Computed values

formula  symmetry  case  method  result
CdGa4Sb4Se  R3m, rhombohedral  selenium antisite on the antimony site, Wyck. 3a, frac. coords. 0 0 0.95, most defect-favoring growth limit  r2SCAN+rVV10 with HSE06 band edges  formation energy with Fermi level in mid gap 0.55 eV
BaMoOF4  Pbcm, orthorhombic  -  r2SCAN+U  magnetisation 0.22 T